DFT results

r²SCAN gives Mg$_3$N$_3$Y (P6$_3$/mmc, No. 194) a net magnetic moment μ of 0.00 μB per atom.
r²SCAN gives C$_2$Sc$_4$Se (Cmcm, No. 63) a net magnetic moment μ of 0.00 μB per atom.
r²SCAN+rVV10 gives Sc2Si2Te3Se2S (P1) a net magnetic moment μ of 0.00 μB per atom.
r²SCAN+rVV10 gives Br$_3$GdH$_3$N (P$\bar{1}$, No. 2) a net magnetic moment μ of 0.00 μB per atom.
r²SCAN gives ScNi2SiB2 (Cmmm) a net magnetic moment μ of 0.00 μB per atom.
r²SCAN gives GaMnPd$_5$ (P4/mmm, No. 123) a net magnetic moment μ of 0.00 μB per atom.
r²SCAN+rVV10 gives GaIrSe$_3$ (C2/m, No. 12) a net magnetic moment μ of 0.00 μB per atom.
r²SCAN gives CrRu$_3$ (P6$_3$/mmc, No. 194) a net magnetic moment μ of 0.20 μB per atom.
DFT-LDA predicts that YTiCl6 (Fm-3m) has a net magnetic moment μ of 0.12 μB per atom.
r²SCAN gives MnN$_2$Ti (R$\bar{3}$m, No. 166) a net magnetic moment μ of 0.00 μB per atom.
r²SCAN+rVV10 gives Cd$_2$Cs$_3$NbS$_6$ (C2/c, No. 15) a net magnetic moment μ of 0.00 μB per atom.
r²SCAN predicts that BaLaN$_5$OW$_2$ (Cm, No. 8) has a net magnetic moment μ of 0.00 μB per atom.
r²SCAN+U predicts that Fe7Ti3O15 (P-1) (remark: the magnetic order is undecided) has a net magnetic moment μ of 0.16 μB per atom.
r²SCAN gives NaCl-type BaPo a net magnetic moment μ of 0.00 μB per atom.
GGA-PBEsol predicts that MnFe2Al3 (P4/mmm) (at 4 GPa) has a net magnetic moment μ of 0.52 μB per atom.
r²SCAN+SOC predicts that Fe$_2$NiW (I4/mmm, No. 139) has a net magnetic moment μ of 0.88 μB per atom.